Computed values

[PBEsol+SOC] Mn2HfMoO8 in Cmmm (remark: another spin order may be lower): M_tot = 5.24 μB per formula unit
[DFT-r2SCAN] Ca4Ni4Ge3 in Cmcm: magnetic moment = 0.00 μB/formula unit
[r2SCAN+rVV10] PbGe3Te4 in R3m: total spin moment = 0.00 μB/formula unit
[DFT-r2SCAN] NpAl4 in Imma: total spin moment = 0.00 μB per formula unit
[DFT-PBEsol] ZrNbCo4 in F-43m: net moment = 0.00 μB/formula unit
[revTPSS] manganese distannide in I4/mcm (remark: other calculations of this phase find no net moment): net moment per formula unit = 2.15 μB
[DFT-r2SCAN] Ta4PtZn2 in Cmmm: total magnetic moment per formula unit = 0.00 μB
[DFT-r2SCAN] Er2Sn2SiTe in Cmcm (remark: 4f moments left out): total magnetic moment = 0.00 μB per formula unit
[BEEF-vdW] K2IrO4 in C2/m (remark: other calculations of this phase find no net moment): net moment = 1.00 μB/formula unit
[DFT-r2SCAN] MnFe4N5 in Imm2: total spin moment per formula unit = 0.00 μB
[DFT-r2SCAN] LiSbS2 in Pna21: magnetic moment = 0.00 μB per formula unit
[DFT-r2SCAN] KNO3 in P63mc: magnetic moment = 0.00 μB/formula unit
[r2SCAN+rVV10] 2H-vanadium ditelluride in P63/mmc: total magnetic moment per formula unit = 0.00 μB
[DFT-r2SCAN] SrFe3Ge2 in P63/mmc: magnetic moment = 0.00 μB per formula unit
[DFT-r2SCAN] Ir2BeSi in Fm-3m: magnetic moment = 0.00 μB per formula unit
[PBE+U] double perovskite barium nickel tungstate (remark: other calculations of this phase find no net moment): total magnetic moment per formula unit = 2.0 μB
[DFT-PBEsol] MnAs in Pnma: M_tot = 1.59 μB per formula unit
[DFT-PBEsol] TiLaO3 in R-3 (remark: another spin order may be lower): magnetic moment = 1.00 μB/formula unit
[DFT-r2SCAN] Cu2ZnGeO4 in C2/m: net magnetic moment = 0.00 μB per formula unit
[DFT-r2SCAN] Mg2Cd3TeS4 in Cmc21: M_tot = 0.00 μB per formula unit
[DFT-r2SCAN] Ca3Ru4Ge4 in I-43m: total spin moment per formula unit = 0.00 μB
[DFT-r2SCAN] TcSi in P213: net magnetic moment = 0.00 μB per formula unit
[DFT-r2SCAN] AlAsF6 in R-3: total spin moment = 0.00 μB/formula unit
[DFT-r2SCAN] elpasolite Cs2KInF6 in Fm-3m: total spin moment per formula unit = 0.00 μB
[DFT-r2SCAN] Al2PON3 in P21/m: total spin moment per formula unit = 0.00 μB
[DFT-r2SCAN] Ni6FeSb in Cmmm (remark: another spin order may be lower): total spin moment per formula unit = 5.59 μB
[r2SCAN+rVV10] PmScSiO5 in C2/c (remark: 4f moments left out): magnetic moment = 0.00 μB per formula unit
[DFT-r2SCAN] Ti2Pt2N in P-3m1: magnetic moment per formula unit = 0.00 μB
[r2SCAN+U] monoclinic libethenite (copper hydroxide phosphate): magnetic moment per formula unit = 0.00 μB
[DFT-PBEsol] InMnSn in P4/nmm (remark: other calculations of this phase find no net moment): total spin moment = 2.86 μB/formula unit
[DFT-r2SCAN] Ca3Cd4Si2 in Cm: total magnetic moment = 0.00 μB per formula unit
[DFT-r2SCAN] ZrNi2 in Fd-3m: magnetic moment = 0.00 μB per formula unit